First-principles data

La4MgZn2Al [R-3m] was studied in r2SCAN, where its ε2^inter(3 eV) equals 11 and its ε2^inter(5 eV) equals 4.2.
ordered Hf0.5Ti1.5Sb [I4mm] was studied in r2SCAN, where its ε2^inter(3 eV) equals 12 and its ε2^inter(5 eV) equals 10.
Mg2IrCu [Fm-3m] was studied in r2SCAN, where its ε2^inter(3 eV) equals 8.8 and its ε2^inter(5 eV) equals 4.9.
YCu8Zn3 [P3m1] was studied in r2SCAN, where its ε2^inter(3 eV) equals 11 and its ε2^inter(5 eV) equals 6.1.
Sr3Pt4Al4 [I-43m] was studied in r2SCAN, where its ε2^inter(3 eV) equals 10 and its ε2^inter(5 eV) equals 5.3.
Sc2CoZn3 [R-3m] was studied in r2SCAN, where its ε2^inter(0.5 eV) equals 65, its ε2^inter(0.75 eV) equals 33, its ε2^inter(1 eV) equals 27, its ε2^inter(1.25 eV) equals 25, its ε2^inter(1.5 eV) equals 24 and its ε2^inter(2 eV) equals 18.
Ti3RuPd4 [P4/mmm] was studied in r2SCAN, where its ε2^inter(3 eV) equals 28 and its ε2^inter(5 eV) equals 9.9.
In3Te2Se [I4/mmm] was studied in r2SCAN+rVV10, where its ε2^inter(3 eV) equals 19 and its ε2^inter(5 eV) equals 7.2.